Calculated properties

## yttrium nickel iridium germanide (Y2NiIr4Ge3) (space group P-4m2)
DFT-r2SCAN results
net magnetic moment μ: 0.04 Bohr magnetons per atom

## intermetallic Ti3CuGa2 (space group P4/mmm)
DFT-r2SCAN results
net magnetic moment μ: 0.00 Bohr magnetons per atom

## LaCuTeSe (space group P2_1/c)
r2SCAN+rVV10 results
net magnetic moment μ: 0.00 Bohr magnetons per atom

## LaPt4Ge12 (space group Im-3)
DFT-r2SCAN results
net magnetic moment μ: 0.00 Bohr magnetons per atom

## intermetallic Fe3Co (space group Pmmn)
DFT-PBEsol results
remark: doubtful
net magnetic moment μ: 0.16 Bohr magnetons per atom
experimental value: Fe3Co (phase not stated): saturation moment per atom 2.5 μB (approximate peak value of Fe-Co alloys near this composition)

## ordered Hf0.5Zr0.5Ta2 (space group F-43m)
DFT-r2SCAN results
net magnetic moment μ: 0.31 Bohr magnetons per atom

## manganese rhodium phosphide (MnRhP) (space group Pnma), (010) surface, 7.2-Å-thick slab
DFT-PBEsol results
net magnetic moment μ: 1.03 Bohr magnetons per atom

## BaPuPt2As2 (space group P-3m1)
DFT-r2SCAN results
net magnetic moment μ: 0.00 Bohr magnetons per atom

## lanthanum ruthenium aluminum oxide (La2RuAlO6) (space group R-3)
r2SCAN+SOC results
net magnetic moment μ: 0.10 Bohr magnetons per atom

## CaNiPd3O8 (space group R-3m)
r2SCAN+U results
net magnetic moment μ: 0.00 Bohr magnetons per atom

## intermetallic La3HfPd12 (space group Im-3m)
DFT-r2SCAN results
net magnetic moment μ: 0.00 Bohr magnetons per atom

## UAsS (space group P4/nmm), (001) surface, 7.9 Å film
DFT-r2SCAN results
net magnetic moment μ: 0.87 Bohr magnetons per atom